According to r²SCAN, Ga12Al6Ge in R-3 has a Drude plasma energy ħΩ_p of 6.32 eV, a √⟨v_F²⟩ of 8.73 ×10⁵ m/s, a bulk resistivity × electron mean free path of 11.4 ×10⁻¹⁶ Ω m², a plasma frequency along the direction where it is lowest of 6.30 eV, a maximum plasma energy ħω_p of 6.37 eV and a best-axis ρλ of 11.2 ×10⁻¹⁶ Ω m².